Computed values

At the r2SCAN+rVV10 level, monoclinic RbAcHgSe$_{3}$ (P2$_{1}$/m) shows an E$_{f}$ of -1.5 eV per atom. According to DFT (r2SCAN), MnZrTiSe4 (Cm) has a Mn 3d PDOS at E$_{F}$ (states/eV/Mn atom) of 0.070, a Zr 4d PDOS at E$_{F}$ (states/eV/Zr atom) of 0.33, a Ti 3d PDOS at E$_{F}$ (states/eV/Ti atom) of 1.13 and a Se 4p PDOS at E$_{F}$ (states/eV/Se atom) of 0.061. At the DFT (r2SCAN) level, orthorhombic Ba$_{2}$Pd$_{2}$Al (Fdd2) shows a reflectivity at 450 nm of 42 %, a reflectivity at 550 nm of 46 %, a reflectivity at 633 nm of 54 % and a reflectivity at 650 nm of 55 %. At the r2SCAN+U level, triclinic Na$_{5}$Cu$_{3}$HAs$_{4}$O$_{16}$ (P$\bar{1}$) shows a maximum local magnetic moment of 0.74 μB, a volume magnetization μ$_{0M}$ of 0.00 T and an energy gain of the FM state over the most stable alternative spin configuration of -8 meV per magnetic atom. Experiment gives PbFe12O19 (P63/mmc) a saturation moment per atom of 0.625 μB (magnetoplumbite, crystal-oriented sample, extrapolated to 0 K and infinite field). According to DFT-PBE, magnetoplumbite (PbFe$_{12}$O$_{19}$) has a net magnetic moment μ of 0.6 μB per atom. According to TM, tetragonal Ta$_{3}$Ir$_{4}$Al (P4/mmm) has an atomic volume of 15 Å³/atom. According to hybrid DFT (HSE06), Sn substituting for P in Cs3BP2 (C2/c) (1 in 8) (remark: doubtful: it includes the strain energy of another functional's geometry) has a ΔE$_{sub}$ of 2.3 eV. At the DFT (r2SCAN) level, a (0 0 1) slab of orthorhombic Hf$_{2}$AlSi$_{3}$ (Amm2) (slab: large) shows an energy of hydrogen adsorption with the regularized-restored SCAN (r²SCAN) functional of 0.07 eV, an energy of nitrogen adsorption with the regularized-restored SCAN (r²SCAN) functional of -0.95 eV and a difference in adsorption energies (H minus N) at the r²SCAN level of 1.01 eV. According to r2SCAN+D3(BJ), monoclinic BiPTe (C2/m) (pressurized to 1 GPa) has an atomic volume of 27 Å³/atom. According to r2SCAN+U shifted to the HSE06 gap, Co2IO6 (P2/m) has a refractive index at 589 nm for light polarized along b of 2.00, a refractive index at 589 nm in a direction 7° from the a axis of 2.49 and a refractive index n for 589 nm light polarised almost normal to the a–b plane of 2.92. According to r2SCAN + spin-orbit coupling, holes in LuPdAs (P-62m) (remark: The undoped crystal's own electrons and holes change the coefficient by 10 μV/K or more up to 10²⁰ per cm³ at 300 K, up to 10²¹ at 600 K and up to 10²¹ at 900 K, and the second set's often at heavier doping and lower temperature too. Those values, of which some even have their sign reversed, hang on the overlap, and on giving electrons and holes the same relaxation time. r2SCAN can close a real gap. HSE06 gives these bands no gap) has a Seebeck coefficient at room temperature and a carrier concentration of 1e+18 cm⁻³ of -7 uV/K, a Seebeck coefficient at room temperature and a carrier concentration of 1e+19 cm⁻³ of -7 uV/K, a Seebeck coefficient at room temperature and a carrier concentration of 1e+20 cm⁻³ of -2 uV/K and a Seebeck coefficient at room temperature and a carrier concentration of 1e+21 cm⁻³ of 29 uV/K. At the DFT (r2SCAN) level, hexagonal Ba$_{7}$In$_{4}$ (P$\bar{6}$m2) (remark: metallic, and in good metals electrons carry most of the heat) shows a ratio of bulk modulus to shear modulus of 3.13, a v$_{l}$ of 2.37 km/s, a shear-wave speed c$_{s}$ of 1.12 km/s, an average speed of sound of 1.26 km/s, a T$_{D}$ of 105 K and a minimum lattice thermal conductivity κ$_{min}$ of 0.20 W/m-K. According to hybrid DFT (HSE06), orthorhombic C$_{16}$H$_{8}$S$_{3}$ (Pmn2$_{1}$) has a theoretical band gap of 2.9 eV. According to PET-OMat-S (machine-learned potential), V$_\text{Al}^{0}$ in monoclinic ordered In$_{0.25}$Ga$_{0.5}$Al$_{0.25}$As (Pm) (supercell size: 32 atoms, reference: pure elements) has an E$_{form}$ of 3.2 eV. According to r2SCAN+rVV10, monoclinic CsBe$_{2}$GaCl$_{6}$ (C2/c) has an energy above the ground-state hull of 123 meV per atom, a cohesive energy of 3.56 eV per atom and a volumetric mass density of 2.41 g/cm³. According to a test of r2SCAN+U's magnetic order (no splitting calculated), monoclinic V$_{2}$OF$_{8}$ (P2/c) (remark: not an altermagnet) has a HSE06-calculated average altermagnetic (AM) splitting of opposite-spin bands of 0.000 eV. According to r2SCAN+U, Mg3MnO4 (Pmmm) (at 300 K) has a κ$_{lat}$ of 19 W/m-K, a lattice thermal conductivity κ$_{pure}$ of isotopically pure material of 20 W/m-K, a κ$_{L}$ at 100 nm grain size of 10 W/m-K, a thermal diffusivity of the lattice of 5.8 mm²/s, a constant-volume heat capacity of 3.29 MJ/(m³ K) and a specific-heat-weighted anharmonic phonon linewidth in percent of frequency of 1.4. At the PET-OMat-S (machine-learned potential) level, tetragonal SrCu$_{2}$In$_{2}$ (I4/mmm) (remark: without LO-TO splitting) shows a top zone-centre optical mode of 175 cm-1. At the DFT (r2SCAN) level, tetragonal CsCdBr$_{2}$F (P4/mmm) shows a r2SCAN E$_{g}$ w/o SOC of 2.26 eV. At the DFT (LDA) level, a neutral F interstitial in YScIn2N4 (I4/mmm) (32-atom cell, from the pure elements) (remark: doubtful: it includes the strain energy of another functional's geometry) shows an E$_{form}$ of -1.5 eV. According to r2SCAN+DMFT at 600 K with no U on the anions and a fixed double counting, paramagnetic, from the conductivity under 0.5 eV, rhombohedral Fe$_{5}$AlS$_{8}$ (R$\bar{3}$m) has a ħω_p (DMFT, σ(ω) integrated from 0 to 0.5 eV) of 3.13 eV. According to r2SCAN+rVV10, orthorhombic Rb$_{2}$Al$_{2}$Sb$_{3}$ (Pbca) has an E$_{f}$ of -0.3 eV per atom. According to DFT (r2SCAN), AgZnF3 (R-3c) has a basal-plane hole effective mass of 6.3 m_0 and a hole effective mass along the c axis of 32 m_0. At the DFT (r2SCAN) level, K2NiP2 (Cmcm) shows a mean on-site interatomic force constant (IFC) for K of 30 N/m, a mean on-site interatomic force constant (IFC) for Ni of 145 N/m and a mean on-site interatomic force constant (IFC) for P of 145 N/m.